Simulation summary

Cd3S2Se2TeZn2 (space group Imm2) / HSE06 / volume of the conventional unit cell 522.8 Å³ / number of formula units Z 2 / volume per atom 26.14 Å³
Sr2RhCoN (space group P4/mmm) / MS0 (remark: doubtful: the cell isn't fully relaxed) / volume of the conventional unit cell 110.1 Å³ / number of atoms in the cell 5
Fe2Cr3O12 (space group R-3) / r²SCAN+U+rVV10 / volume of the conventional unit cell (hexagonal axes) 1480 Å³ / number of formula units Z 6
Cu3TaSe4 (space group P-43m) / PBEsol / volume of the conventional unit cell (8 atoms) 174.1 Å³
La4BiSbO4 (space group Cmmm) / r²SCAN+D3(BJ) / volume of the conventional unit cell (Z = 2) 459.5 Å³
WPt2Cu (space group P4/mmm) / LDA / volume of the conventional unit cell 55.49 Å³ / number of formula units Z 1 / volume per atom 13.87 Å³
AlGaInSb3 (space group Imm2) / PBE+D3 / volume of the conventional unit cell (Z = 2) 380.4 Å³
Sc3GaN4 (space group Pm-3m) / PBE / volume of the conventional unit cell 89.78 Å³ / number of atoms in the cell 8
AgAlCdS3 (space group Cm) / SevenNet-0 (machine-learned potential) / volume of the conventional unit cell (Z = 2) 278.9 Å³
GaHfTiZn (space group I-4m2) / r²SCAN+SOC / volume of the conventional unit cell 132.6 Å³ / number of atoms in the cell 8
Al4CuIr2Pt (space group C222) / HSE06 / volume of the conventional unit cell (16 atoms) 219.4 Å³ / volume per atom 13.71 Å³
Sc2MnFe5B2 (space group P4/mbm) / r2SCAN / volume of the conventional unit cell 239.4 Å³ / number of atoms in the cell 20